Q: What does r2SCAN give for Al2Cu3Lu [No. 65]?
A: The interband ε2 (3 eV) is 14 and the interband ε2 (5 eV) is 7.5.

Q: What does PET-OMat-S (machine-learned potential) give for CuGaHf4 [No. 124]?
A: The formation energy is -0.23 eV per atom.

Task: estimate the rMS-RPBEl result for Co5NbTi4 [No. 123] (under 16 GPa) (remark: doubtful).
Answer: magnetic moment 0.33 μB per atom

Task: estimate the r2SCAN result for GaTiN2 [Pnma] (remark: the magnetic order is undecided).
Answer: largest atomic moment 0.37 μB, magnetisation 0.00 T, size of the spin polarisation at Fermi level 0.00 % and lead of parallel spins over the best other order -1 meV per magnetic atom

Q: What does PET-OMAD-S (machine-learned potential) give for a neutral Rh antisite on the Ge site (5-fold site) in Ge3La2Rh4Zn [No. 115] (30-atom simulation cell, with respect to the elemental phases)?
A: The formation energy is 1.98 eV.

Task: estimate the HSE06 result for MnO4Sn [No. 14].
Answer: calculated band gap 2.51 eV

Q: What does r²SCAN with spin–orbit coupling give for electrons in Er2O2Se [No. 164]?
A: The Seebeck coefficient at 600 K (doping 1e+18 per cm³) is -597 μV/K, the Seebeck coefficient at 600 K (doping 1e+19 per cm³) is -400 μV/K, the Seebeck coefficient at 600 K (doping 1e+20 per cm³) is -212 μV/K and the Seebeck coefficient at 600 K (doping 1e+21 per cm³) is -73 μV/K.

Task: estimate the r²SCAN+rVV10 result for P2S3 [No. 31] (at 300 kelvin).
Answer: lattice thermal conductivity within one 100 nm grain (a) 6.2 W/(m K), lattice thermal conductivity within one 100 nm grain (b) 0.71 W/(m K) and lattice thermal conductivity within one 100 nm grain (c) 3.1 W/(m K)